{"formula": "MgPd3Au2", "sg": "#65", "xc": "r²SCAN", "energy above hull [meV/atom]": 44, "cohesive energy [eV/atom]": 3.85, "states at Fermi level [per eV per atom]": 0.25, "unenhanced Sommerfeld coefficient [mJ/(mol K²)]": 3.54, "density [g/cm³]": 12.78, "formation energy with spin-orbit coupling [eV/atom]": -0.373}
{"formula": "DyRh4B4", "sg": "P42/nmc", "xc": "r²SCAN", "isochoric heat capacity (50 K) [J/(mol K)]": 44.1, "isochoric heat capacity (100 K) [J/(mol K)]": 96.3, "isochoric heat capacity (200 K) [J/(mol K)]": 156.6, "isochoric heat capacity (298 K) [J/(mol K)]": 185.4, "isochoric heat capacity (600 K) [J/(mol K)]": 212.4, "isochoric heat capacity (1000 K) [J/(mol K)]": 220.5}